Calculated properties

At the r2SCAN level, PtYSb (100) (space group F4̄3m, cubic) shows a work function of 3.75 eV.

According to PBE0, a magnesium dopant on a hafnium site neighboring a strontium dopant on a hafnium site in m-HfO₂ (remark: the host may rearrange around Mg_Hf–Sr_Hf(0); the host may rearrange around Mg_Hf–Sr_Hf(-2)) has a (0/2−) CTL above the VBM of 1.58 eV.